First-principles data

Formula & Space group & Method & Energy of the lowest bright exciton [eV] \\
\hline
C6H12N2PdS4 & P-1 & HSE06+BSE & 2.413 \\